{"compound": "AgBi5Te8", "space_group": "F-43m", "method": "r2SCAN+rVV10", "Vzz(Ag) [×10²¹ V/m²]": 0.00}
{"compound": "BaYZn2Ge2", "space_group": "P-3m1", "method": "r2SCAN meta-GGA", "Vzz(Zn) [×10²¹ V/m²]": 5.81, "EFG asymmetry parameter η at the Zn site": 0.00, "magnitude of e²qQ/h at the Zn site [MHz]": 17.1, "frequency of the uppermost Zn NQR line [MHz]": 5.14, "Vzz(Ge) [×10²¹ V/m²]": -1.59, "EFG asymmetry parameter η at the Ge site": 0.00}
{"compound": "La2GeBi", "space_group": "Cmcm", "method": "r2SCAN+rVV10", "Vzz(Ge) [×10²¹ V/m²]": -13.4, "EFG asymmetry parameter η at the Ge site": 0.22, "magnitude of e²qQ/h at the Ge site [MHz]": 63.5, "frequency of the uppermost Ge NQR line [MHz]": 10.5, "Vzz(Bi) [×10²¹ V/m²]": -1.83, "EFG asymmetry parameter η at the Bi site": 0.19}
{"compound": "AcBiO4", "space_group": "P21/c", "method": "r2SCAN meta-GGA", "Vzz(Bi) [×10²¹ V/m²]": 14.6, "EFG asymmetry parameter η at the Bi site": 0.53, "magnitude of e²qQ/h at the Bi site [MHz]": 149, "frequency of the uppermost Bi NQR line [MHz]": 24.2, "Vzz(Ac) [×10²¹ V/m²]": 32.5, "EFG asymmetry parameter η at the Ac site": 0.23}
{"compound": "LaRhPN", "space_group": "P4/nmm", "method": "r2SCAN meta-GGA", "Vzz(P) [×10²¹ V/m²]": 1.15, "EFG asymmetry parameter η at the P site": 0.00, "Vzz(N) [×10²¹ V/m²]": 1.22, "EFG asymmetry parameter η at the N site": 0.00, "magnitude of e²qQ/h at the N site [MHz]": 0.601, "frequency of the uppermost N NQR line [MHz]": 0.451}
{"compound": "Ca2MgAu2Ga3", "space_group": "Cm", "method": "r2SCAN meta-GGA", "Vzz(Mg) [×10²¹ V/m²]": -1.11, "EFG asymmetry parameter η at the Mg site": 0.54, "magnitude of e²qQ/h at the Mg site [MHz]": 5.36, "frequency of the uppermost Mg NQR line [MHz]": 1.53}
{"compound": "Sr4AsP2", "space_group": "I-42d", "method": "r2SCAN+rVV10", "Vzz(Sr) [×10²¹ V/m²]": -2.74, "EFG asymmetry parameter η at the Sr site": 0.29, "magnitude of e²qQ/h at the Sr site [MHz]": 20.2, "frequency of the uppermost Sr NQR line [MHz]": 3.35, "Vzz(As) [×10²¹ V/m²]": 3.50, "EFG asymmetry parameter η at the As site": 0.00}
{"compound": "Mg2Hf2Rh3", "space_group": "R-3m", "method": "r2SCAN meta-GGA", "Vzz(Mg) [×10²¹ V/m²]": -1.37, "EFG asymmetry parameter η at the Mg site": 0.00, "magnitude of e²qQ/h at the Mg site [MHz]": 6.58, "frequency of the uppermost Mg NQR line [MHz]": 1.97, "Vzz(Hf) [×10²¹ V/m²]": 20.5, "EFG asymmetry parameter η at the Hf site": 0.00}
{"compound": "SrAuAl4", "space_group": "Cmcm", "method": "r2SCAN meta-GGA", "Vzz(Sr) [×10²¹ V/m²]": 4.56, "EFG asymmetry parameter η at the Sr site": 0.10, "magnitude of e²qQ/h at the Sr site [MHz]": 33.6, "frequency of the uppermost Sr NQR line [MHz]": 5.60}
{"compound": "Mg4Rh7P6", "space_group": "Im-3m", "method": "r2SCAN meta-GGA", "Vzz(Mg) [×10²¹ V/m²]": 2.78, "EFG asymmetry parameter η at the Mg site": 0.00, "magnitude of e²qQ/h at the Mg site [MHz]": 13.4, "frequency of the uppermost Mg NQR line [MHz]": 4.02, "Vzz(P) [×10²¹ V/m²]": -0.49, "EFG asymmetry parameter η at the P site": 0.00}
{"compound": "Sc3Ru3Ge2P", "space_group": "P-62m", "method": "r2SCAN meta-GGA", "Vzz(Sc) [×10²¹ V/m²]": 0.48, "EFG asymmetry parameter η at the Sc site": 0.87, "magnitude of e²qQ/h at the Sc site [MHz]": 2.58, "frequency of the uppermost Sc NQR line [MHz]": 0.507, "Vzz(Ru) [×10²¹ V/m²]": 7.16, "EFG asymmetry parameter η at the Ru site": 0.46}
{"compound": "Cm3CoAl3Ge2", "space_group": "P-62m", "method": "r2SCAN meta-GGA", "Vzz(Co) [×10²¹ V/m²]": 3.28, "EFG asymmetry parameter η at the Co site": 0.00, "magnitude of e²qQ/h at the Co site [MHz]": 33.3, "frequency of the uppermost Co NQR line [MHz]": 7.13, "Vzz(Al) [×10²¹ V/m²]": -2.59, "EFG asymmetry parameter η at the Al site": 0.04}
{"compound": "YRhIn4Ga", "space_group": "P4/mmm", "method": "r2SCAN meta-GGA", "Vzz(Ga) [×10²¹ V/m²]": 4.60, "EFG asymmetry parameter η at the Ga site": 0.00, "magnitude of e²qQ/h at the Ga site [MHz]": 19.0, "frequency of the uppermost Ga NQR line [MHz]": 9.52}
{"compound": "Fr2K(CO3)2", "space_group": "C2/m", "method": "r2SCAN meta-GGA", "Vzz(Fr) [×10²¹ V/m²]": 23.1, "EFG asymmetry parameter η at the Fr site": 0.01, "Vzz(K) [×10²¹ V/m²]": 2.07, "EFG asymmetry parameter η at the K site": 0.01, "magnitude of e²qQ/h at the K site [MHz]": 3.02, "frequency of the uppermost K NQR line [MHz]": 1.51}
{"compound": "WNiRh", "space_group": "Imm2", "method": "r2SCAN meta-GGA", "Vzz(Rh) [×10²¹ V/m²]": 4.74, "EFG asymmetry parameter η at the Rh site": 0.04}
{"compound": "Mg2ScNbO6", "space_group": "R3", "method": "r2SCAN meta-GGA", "Vzz(Sc) [×10²¹ V/m²]": 2.18, "EFG asymmetry parameter η at the Sc site": 0.00, "magnitude of e²qQ/h at the Sc site [MHz]": 11.6, "frequency of the uppermost Sc NQR line [MHz]": 2.49, "Vzz(Nb) [×10²¹ V/m²]": 4.01, "EFG asymmetry parameter η at the Nb site": 0.00}
{"compound": "PaZrI6", "space_group": "P-31m", "method": "r2SCAN+rVV10", "Vzz(Zr) [×10²¹ V/m²]": -12.0, "EFG asymmetry parameter η at the Zr site": 0.00, "magnitude of e²qQ/h at the Zr site [MHz]": 51.1, "frequency of the uppermost Zr NQR line [MHz]": 15.3, "Vzz(I) [×10²¹ V/m²]": 15.4, "EFG asymmetry parameter η at the I site": 0.69}
{"compound": "K2NaCo(NO2)6", "space_group": "Fm-3", "method": "r2SCAN+U", "Vzz(K) [×10²¹ V/m²]": 0.00, "Vzz(Na) [×10²¹ V/m²]": 0.00, "Vzz(Co) [×10²¹ V/m²]": 0.00, "Vzz(N) [×10²¹ V/m²]": -7.89, "EFG asymmetry parameter η at the N site": 0.30, "magnitude of e²qQ/h at the N site [MHz]": 3.90}
{"compound": "Bi3(TeO6)(BO3)", "space_group": "P63", "method": "r2SCAN meta-GGA", "Vzz(Bi) [×10²¹ V/m²]": -31.4, "EFG asymmetry parameter η at the Bi site": 0.23, "magnitude of e²qQ/h at the Bi site [MHz]": 320, "frequency of the uppermost Bi NQR line [MHz]": 53.2, "Vzz(B) [×10²¹ V/m²]": 3.08, "EFG asymmetry parameter η at the B site": 0.00}
{"compound": "TaIrSi", "space_group": "Pnma", "method": "r2SCAN meta-GGA", "Vzz(Ta) [×10²¹ V/m²]": -12.3, "EFG asymmetry parameter η at the Ta site": 0.19, "magnitude of e²qQ/h at the Ta site [MHz]": 943, "frequency of the uppermost Ta NQR line [MHz]": 201, "Vzz(Si) [×10²¹ V/m²]": 0.70, "EFG asymmetry parameter η at the Si site": 0.29}
{"compound": "Zr2TiPd4As4", "space_group": "Pm", "method": "r2SCAN meta-GGA", "Vzz(Ti) [×10²¹ V/m²]": -1.31, "EFG asymmetry parameter η at the Ti site": 0.38, "magnitude of e²qQ/h at the Ti site [MHz]": 7.85, "frequency of the uppermost Ti NQR line [MHz]": 1.66}
{"compound": "RbLaP4O12", "space_group": "P21", "method": "r2SCAN meta-GGA", "Vzz(Rb) [×10²¹ V/m²]": 5.78, "EFG asymmetry parameter η at the Rb site": 0.48, "magnitude of e²qQ/h at the Rb site [MHz]": 18.7, "frequency of the uppermost Rb NQR line [MHz]": 9.69, "Vzz(La) [×10²¹ V/m²]": -5.37, "EFG asymmetry parameter η at the La site": 0.41}
{"compound": "bismuth tellurobromide", "space_group": "P3m1", "method": "r2SCAN+rVV10", "Vzz(Br) [×10²¹ V/m²]": 3.86, "EFG asymmetry parameter η at the Br site": 0.00, "magnitude of e²qQ/h at the Br site [MHz]": 28.8, "frequency of the uppermost Br NQR line [MHz]": 14.4}
{"compound": "MgHf3Ru2", "space_group": "P4/mmm", "method": "r2SCAN meta-GGA", "Vzz(Mg) [×10²¹ V/m²]": 1.72, "EFG asymmetry parameter η at the Mg site": 0.00, "magnitude of e²qQ/h at the Mg site [MHz]": 8.26, "frequency of the uppermost Mg NQR line [MHz]": 2.48, "Vzz(Ru) [×10²¹ V/m²]": -2.78, "EFG asymmetry parameter η at the Ru site": 0.00}
{"compound": "LiMnCrF6", "space_group": "P-31c", "method": "r2SCAN+U", "Vzz(F) [×10²¹ V/m²]": -7.35, "EFG asymmetry parameter η at the F site": 0.91}
{"compound": "Pd3Ga", "space_group": "P4/mbm", "method": "r2SCAN meta-GGA", "Vzz(Ga) [×10²¹ V/m²]": 6.81, "EFG asymmetry parameter η at the Ga site": 0.37, "magnitude of e²qQ/h at the Ga site [MHz]": 28.2, "frequency of the uppermost Ga NQR line [MHz]": 14.4}
{"compound": "nickel dioxide", "space_group": "P63mc", "method": "r2SCAN+U+rVV10", "Vzz(Ni) [×10²¹ V/m²]": -2.04, "EFG asymmetry parameter η at the Ni site": 0.00, "magnitude of e²qQ/h at the Ni site [MHz]": 7.98, "frequency of the uppermost Ni NQR line [MHz]": 3.99}
{"compound": "Ti2V2Mo3", "space_group": "R-3m", "method": "r2SCAN meta-GGA", "Vzz(Ti) [×10²¹ V/m²]": 0.05, "EFG asymmetry parameter η at the Ti site": 0.00, "magnitude of e²qQ/h at the Ti site [MHz]": 0.288, "frequency of the uppermost Ti NQR line [MHz]": 0.062, "Vzz(V) [×10²¹ V/m²]": 0.09, "EFG asymmetry parameter η at the V site": 0.00}
{"compound": "La6Ag3Ga", "space_group": "P21/m", "method": "r2SCAN meta-GGA", "Vzz(Ga) [×10²¹ V/m²]": -2.47, "EFG asymmetry parameter η at the Ga site": 0.68, "magnitude of e²qQ/h at the Ga site [MHz]": 10.2, "frequency of the uppermost Ga NQR line [MHz]": 5.48}
{"compound": "MgZr2Ru5B2", "space_group": "P4/mbm", "method": "r2SCAN meta-GGA", "Vzz(Mg) [×10²¹ V/m²]": -0.32, "EFG asymmetry parameter η at the Mg site": 0.00, "magnitude of e²qQ/h at the Mg site [MHz]": 1.56, "frequency of the uppermost Mg NQR line [MHz]": 0.468, "Vzz(Zr) [×10²¹ V/m²]": 5.59, "EFG asymmetry parameter η at the Zr site": 0.35}
{"compound": "CAS2", "space_group": "P-1", "method": "r2SCAN meta-GGA", "Vzz(Ca) [×10²¹ V/m²]": 5.13, "EFG asymmetry parameter η at the Ca site": 0.15, "magnitude of e²qQ/h at the Ca site [MHz]": 5.06, "frequency of the uppermost Ca NQR line [MHz]": 1.08}
{"compound": "MnSO4·4H2O", "space_group": "P21/c", "method": "r2SCAN+U+rVV10", "Vzz(Mn) [×10²¹ V/m²]": -0.80, "EFG asymmetry parameter η at the Mn site": 0.75, "magnitude of e²qQ/h at the Mn site [MHz]": 6.36, "frequency of the uppermost Mn NQR line [MHz]": 1.75, "Vzz(S) [×10²¹ V/m²]": -0.82, "EFG asymmetry parameter η at the S site": 0.90}